First-principles data

Tb2HfB6 (P6/mmm, no. 191)
functional: PBE
unit cell volume: 102.8 Å³
number of atoms in the cell: 9

La2GeSiO7 (Cm, no. 8)
functional: PBE
volume of the unit cell (Z = 2): 343.7 Å³

TiMn4Cu2Sn (Amm2, no. 38)
functional: r2SCAN+rVV10
unit cell volume (Z = 2): 237.1 Å³
volume per atom: 14.82 Å³

Cd3ZnS4 (P-43m, no. 215)
functional: PBE
conventional cell volume: 195.5 Å³
number of formula units Z: 1
volume per atom: 24.44 Å³

Pb2Cd3S3Se2 (R3m, no. 160)
functional: PET-OMat-S (machine-learned potential)
cell volume (hexagonal axes, Z = 3): 941.8 Å³

W2BeB (Amm2)
functional: r²SCAN
cell volume: 86.32 Å³
number of formula units Z: 2
volume per atom: 10.79 Å³

Nb4S5Se3 (P3m1, no. 156)
functional: rVV10
unit cell volume: 254.8 Å³
number of formula units Z: 1

Cs2CeI5Br (Cm, no. 8)
functional: SOGGA
conventional cell volume (Z = 2): 768.4 Å³